We ran r2SCAN with HSE06's shift on non-crystalline Al2O3-SiO2-K2O (molar ratio 36.7:56.1:7.2) (remark: a learned potential made the glass) and found that its calculated band gap energy by the Tauc method is 6.051 eV and its optical constant n at 633 nm is 1.531.